| Compound | Space group | Method | Result |
|---|---|---|---|
| tetragonal Cr1 Fe1 P2 Sr1 | I4̄m2 | MS-PBEl | unit cell volume 177.1 Å³; number of formula units Z 2; volume per atom 17.71 Å³ |
| orthorhombic Al2 Ba2 Ge1 Si1 Zn4 | Amm2 | r2SCAN meta-GGA | unit cell volume 434.7 Å³; number of atoms in the cell 20; volume per atom 21.73 Å³ |